crystal  symmetry  case  measured  functional  remark  result
Zn2Ir4FeTi  No. 123  -  -  DFT (r2SCAN)  -  stiffness matrix element C11 423 GPa; stiffness matrix element C12 127 GPa; stiffness matrix element C13 198 GPa; stiffness matrix element C33 352 GPa; stiffness matrix element C44 145 GPa; stiffness matrix element C66 77.4 GPa
Ag2Ba2Br  No. 166  -  -  r²SCAN+rVV10  -  Ba 5d projected DOS at the Fermi level (states/eV per Ba atom) 1.08; Ag 4d projected DOS at the Fermi level (states/eV per Ag atom) 0.037; Br 4p projected DOS at the Fermi level (states/eV per Br atom) 0.087
InFeBa2O6  No. 225  -  -  r²SCAN+U  -  reflectance at a wavelength of 450 nm 23 %; reflectance at a wavelength of 550 nm 13 %; reflectance at a wavelength of 633 nm 15 %; reflectance at a wavelength of 650 nm 20 %
a-SiN (atomic ratio Si:N = 42.9:57.1)  -  Br interstitial defect (Br_i)  -  hybrid DFT (HSE06)  this method missed its lab check in oxides; a learned potential made the glass; only 3 of 6 sites gave a value  standard deviation over sites of the vertical charge transition level above the VBM, charge 0 to +1 0.05 eV
ScBa3B9O18  No. 176  -  -  DFT (r2SCAN)  -  G-modulus 35 GPa; E 88 GPa
GaAlIn2Se4  No. 1  -  -  DFT-LDA  -  calculated smallest direct gap 0.827 eV
P6422 TaSi2(10-10) on F-43m AlAs(110)  -  -  -  r²SCAN+rVV10 with HSE06 band edges  this method failed a lab check: a barrier's change between two metals on one substrate  barrier height Φ_Bn 0.947 eV; barrier height Φ_Bp 1.03 eV
silver hexafluoroaluminate (Ag3AlF6)  No. 225  -  -  DFT (r2SCAN)  -  calculated smallest direct gap 0.49 eV
Ba2GeTe5  No. 8  -  -  r²SCAN+rVV10  -  calculated smallest direct gap 0.48 eV; calculated band gap in the presence of spin-orbit coupling 0.29 eV
Ca4BaTe5  No. 12  -  -  DFT (PBEsol)  -  average bond length from Ca to its 6 closest atoms 3.181 angstrom
MgPt4Al3  Pmma  -  -  DFT (r2SCAN)  -  plasma frequency 5.96 eV; v_F,rms 8.88 ×10⁵ m/s; bulk resistivity × electron mean free path 13.4 ×10⁻¹⁶ Ω m²; lowest free-carrier plasma energy 4.79 eV; largest principal plasma frequency 6.98 eV; product of bulk resistivity and mean free path (ρ_0λ) along the optimal axis 10.2 ×10⁻¹⁶ Ω m²
cadmium orthostannate (Cd2SnO4)  No. 55  -  Cd2SnO4 (phase not stated): electron mass = 0.25 m_e (film, degenerate n-type, highest value among samples, infrared plasma reflectivity), electron mass = 0.11 m_e (film, 4.7e+19 carriers per cm³, degenerate n-type, varies with carrier density)  DFT (r2SCAN)  -  effective electron mass in the b direction 0.18 m0; effective electron mass in the c direction 0.19 m0; m_e* along a 0.20 m0
RhAsSe  P213  -  -  DFT (r2SCAN)  -  V/N 17.7 Å³ per atom
wurtzite aluminium nitride  No. 186  Si-Si pair (Si_Al–Si_Al)  -  hybrid DFT (HSE06)  -  pair binding energy (energy released on pairing) for (Si_Al–Si_Al)^2+ from Si_Al^+ + Si_Al^+ -0.63 eV; pair binding energy (energy released on pairing) for (Si_Al–Si_Al)^0 from Si_Al^- + Si_Al^+ 0.81 eV
SrAg7Al5  Imm2  -  -  DFT (r2SCAN)  metallic, and in good metals electrons carry most of the heat  B/G 2.57; longitudinal sound velocity v_L 4.39 km/s; v_t 2.22 km/s; v_m 2.49 km/s; T_D 283 K; κ_ph,min 0.71 W/m·K
P42/nmc HfO2(101) on R-3m Bi2Se3(0001)  -  -  -  r²SCAN+rVV10 with HSE06 band edges  -  valence band offset (HfO2 relative to Bi2Se3) -2.40 eV
Ga4Au3MgBa2  No. 115  -  -  DFT (r2SCAN)  -  absorption cross section per particle volume (C_abs/V) for a small sphere immersed in water, 400 to 700 nm 23 μm²/μm³; absorption cross section per particle volume (C_abs/V) for a small sphere immersed in water, 700 to 1350 nm 6.1 μm²/μm³
ZnMg3O4  No. 65  Li substitutional on Zn (Li_Zn)  -  r²SCAN with HSE06 band edges  further charges may be stable  number of unpaired electrons in the 0 charge state 1; number of unpaired electrons in the -1 charge state 0.00
BiAgLa2S5  No. 62  -  -  DFT (r2SCAN)  -  F_vib(50 K) 28 meV per atom; F_vib(100 K) 23 meV per atom; F_vib(200 K) 0.0 meV per atom; F_vib(298 K) -34 meV per atom; F_vib(600 K) -179 meV per atom; F_vib(1000 K) -432 meV per atom
AlGaBa2  No. 160  -  -  DFT (PBEsol)  without LO-TO splitting  top zone-centre optical mode 297 cm-1
SnIn3La2  No. 8  -  -  r²SCAN+SOC  -  density of electronic states g(E) within roughly 0.2 eV on either side of the Fermi level 0.606 states/eV per atom
PtDyF7  No. 14  -  -  r²SCAN shifted to the HSE06 gap  -  static index of refraction (electronic only) 1.63; electronic dielectric constant 2.64; n at 589 nm 1.64; long-wavelength birefringence 0.012; birefringence at 589 nm 0.013; V_d 48
Sr3GaAl  Pmmn  -  -  DFT (r2SCAN)  -  asymmetry parameter η of the Ga EFG tensor 0.98; asymmetry parameter η of the Al EFG tensor 0.70
Sn4Sc3B  No. 13  -  -  DFT (r2SCAN)  -  enthalpy of formation -0.55 eV per atom
Fe2GaSi  Pm-3m  -  -  DFT (r2SCAN)  -  V/N 10.9 Å³ per atom
Sc4BiTeSe2  No. 10  -  -  DFT (r2SCAN)  -  DOS at E_F 0.52 per eV per atom
LaPO4  P21/c  -  -  DFT (r2SCAN)  -  valence-band Fröhlich constant 6.01; effective longitudinal optical phonon frequency 56 meV
ULiCsP2S8  No. 167  -  -  r²SCAN+rVV10  -  average Bader volume of Cs 41.8 Å³; average Bader volume of Li 4.0 Å³; average Bader volume of U 19.2 Å³; average Bader volume of P 9.7 Å³; average Bader volume of S 29.9 Å³
Ba2Au4ZnGaIn2  C222  -  -  DFT (PBEsol)  -  V/N 23.9 Å³ per atom
bismuth scandium oxide (BiScO3)  No. 15  -  -  DFT (r2SCAN)  -  pressure derivative of the band gap -27.6 meV/GPa; calculated band gap volume deformation potential 2.61 eV; calculated volume deformation potential of the minimum direct band gap 3.23 eV; bulk modulus B 94.6 GPa
zinc-blende indium(III) phosphide  No. 216  -  -  DFT (r2SCAN)  -  magnetic moment 0.00 μ_B/atom
ScMgZn4  P6/mmm  -  -  DFT (r2SCAN)  -  stiffness matrix element C11 166 GPa; stiffness matrix element C12 47.4 GPa; stiffness matrix element C13 27.5 GPa; stiffness matrix element C33 120 GPa; stiffness matrix element C44 31.0 GPa